## BiAl0.5Sc0.5O3/Ca0.5Pb0.5TiO3 on LaAlO3(001)
a dielectric-dependent hybrid+SOC results
valence band step from Ca₀.₅Pb₀.₅TiO₃ to BiAl₀.₅Sc₀.₅O₃: -0.604 eV
computed bandgap of BiAl₀.₅Sc₀.₅O₃: 3.278 eV
computed bandgap of Ca₀.₅Pb₀.₅TiO₃: 2.054 eV